DFT results

[DFT (r2SCAN)] Ca2 O12 Zr5 [P-1]: conventional cell volume = 240.7 Å³, number of formula units Z = 1
[MACE-MPA-0 (machine-learned potential)] Al5 Ga6 La3 Sc1 [F222]: conventional cell volume = 1258 Å³, number of atoms in the cell = 60, volume per atom = 20.97 Å³
[HSE12s] Ba1 Ni4 Sr1 [Immm]: unit cell volume = 247.1 Å³, number of formula units Z = 2
[optB88-vdW] Ge2 Pt1 [Fm-3m]: unit cell volume (12 atoms) = 232.6 Å³
[MACE-MPA-0 (machine-learned potential)] B1 C1 Li1 [P63/mmc]: volume of the conventional unit cell (6 atoms) = 46.03 Å³
[DFT (r2SCAN)] Ruddlesden–Popper Sr3Zr2O7 [Cmc21]: conventional cell volume (48 atoms) = 710.4 Å³
[DFT (r2SCAN)] Cu1 In1 Mg1 Ni1 [F-43m]: volume of the unit cell = 238.8 Å³, number of formula units Z = 4
[DFT (r2SCAN)] Ba4N2BrI [C2/m]: unit cell volume = 489.6 Å³, number of atoms in the cell = 16
[DFT (r2SCAN)] Pb4 Se2 Te3 Zn1 [I-4m2]: conventional cell volume (Z = 2) = 802.9 Å³
[DFT (PBEsol)] KTaO3 [Pm-3m]: conventional cell volume = 63.53 Å³, number of formula units Z = 1
[DFT (r2SCAN)] Ag2 S4 Sn1 Sr1 [I222]: conventional cell volume (16 atoms) = 384.6 Å³
[DFT (r2SCAN)] Cu2 Ga1 Ti1 [Fm-3m]: cell volume V = 212.0 Å³, number of atoms in the cell = 16, volume per atom = 13.25 Å³